DFT results

monoclinic Fe<sub>3</sub>Ni [P2/m] (uniaxially strained by +2% along [100], zero transverse strain) was studied in GGA-PBEsol, where its mean nearest-neighbour distance equals 2.421 Å, its minimum first-shell distance around Ni equals 2.433 Å and its d<sub>max</sub> from Ni to its first coordination shell equals 2.471 Å.
Within r²SCAN, rhombohedral Hf<sub>2</sub>ZrNbN<sub>4</sub>(11-20) [R-3m] (t<sub>film</sub> = 7.9 Å) is found to have a mean nearest-neighbour distance of 2.138 Å, a film thickness (nucleus to nucleus) of 6.392 Å and a shortest nearest-neighbor distance of 2.049 Å.
orthorhombic Ti<sub>2</sub>Ta<sub>2</sub>Zn(100) [Fmmm] (t<sub>film</sub> = 5.2 Å) was studied in r²SCAN, where its mean nearest-neighbour distance equals 2.672 Å, its film thickness (nucleus to nucleus) equals 3.618 Å and its shortest nearest-neighbor distance equals 2.656 Å.
Within r²SCAN, orthorhombic CaScHf<sub>2</sub>N<sub>4</sub>(110) [Imma] (t<sub>film</sub> = 4.6 Å) is found to have a mean nearest-neighbour distance of 2.122 Å, a film thickness (nucleus to nucleus) of 2.881 Å and a shortest nearest-neighbor distance of 2.038 Å.
Within GGA-PBEsol, MgBaSi [P4/nmm] is found to have a mean nearest-neighbour distance of 2.837 Å and a unit-cell edge length c of 8.033 Å. Measurements on it find a = 4.61, c = 7.87 Å (anti-PbFCl type).
Within r²SCAN, cubic Sc<sub>2</sub>Ge<sub>2</sub>O<sub>7</sub> [Fd-3m] (same cell size and shape as Sc<sub>2</sub>Ti<sub>2</sub>O<sub>7</sub>) is found to have a mean nearest-neighbour distance of 1.968 Å and an average Ge-site bond length (6 nearest neighbors) of 1.909 Å.
The (11-20) surface of In3Al2P4Sb [R3m] (8.3 Å film) was studied in HSE06, where its mean nearest-neighbour distance equals 2.466 Å, its film thickness (nucleus to nucleus) equals 7.205 Å and its shortest nearest-neighbor distance equals 2.323 Å.
rhombohedral MgHfAs<sub>2</sub>(10-10) [R-3m] (t<sub>film</sub> = 6.6 Å) was studied in GGA-PBEsol, where its mean nearest-neighbour distance equals 2.575 Å, its film thickness (nucleus to nucleus) equals 9.427 Å and its shortest nearest-neighbor distance equals 2.497 Å.
orthorhombic Ni<sub>5</sub>SnAs<sub>2</sub>(001) [Immm] (t<sub>film</sub> = 5.6 Å) was studied in r²SCAN, where its mean nearest-neighbour distance equals 2.400 Å, its film thickness (nucleus to nucleus) equals 4.654 Å and its shortest nearest-neighbor distance equals 2.327 Å.
HfZrNi4B4 [Cmmm] (+3.6% shear strain between [001] and [010]) was studied in r²SCAN, where its mean nearest-neighbour distance equals 2.064 Å, its minimum first-shell distance around B equals 1.766 Å and its d<sub>max</sub> from B to its first coordination shell equals 1.777 Å.
wolframite-type ScNbO4 [P2/c] (+3% biaxial strain in the (001) plane, other dimensions held) was studied in r²SCAN, where its mean nearest-neighbour distance equals 1.962 Å, its minimum first-shell distance around Sc equals 2.105 Å and its d<sub>max</sub> from Sc to its first coordination shell equals 2.286 Å.
trigonal WSn<sub>3</sub>S<sub>6</sub>Te<sub>2</sub> [P3m1] (same cell size and shape as WMo<sub>3</sub>S<sub>6</sub>Te<sub>2</sub>) was studied in r2SCAN+rVV10, where its mean nearest-neighbour distance equals 2.561 Å and its average Sn-site bond length (6 nearest neighbors) equals 2.626 Å.
Within r²SCAN, orthorhombic Ag<sub>3</sub>BrI<sub>2</sub>(010) [Imm2] (t<sub>film</sub> = 20.2 Å) is found to have a mean nearest-neighbour distance of 2.734 Å, a film thickness (nucleus to nucleus) of 18.36 Å and a shortest nearest-neighbor distance of 2.686 Å.
Within r²SCAN, hexagonal YGaGe [P6<sub>3</sub>/mmc] (same cell size and shape as YSiGe) is found to have a mean nearest-neighbour distance of 2.675 Å and an average Ga-site bond length (3 nearest neighbors) of 2.442 Å.
hexagonal MoAlB<sub>4</sub> [P6/mmm] (uniaxially strained by -2.4% along [1-100], zero transverse strain) was studied in GGA-PBEsol, where its mean nearest-neighbour distance equals 1.912 Å, its minimum first-shell distance around B equals 1.686 Å and its d<sub>max</sub> from B to its first coordination shell equals 1.698 Å.
rhombohedral Hf<sub>2</sub>Mo<sub>3</sub>Fe [R-3m] (same cell size and shape as Hf<sub>2</sub>Mn<sub>3</sub>Fe) was studied in GGA-PBEsol, where its mean nearest-neighbour distance equals 2.553 Å and its average Mo-site bond length (6 nearest neighbors) equals 2.422 Å.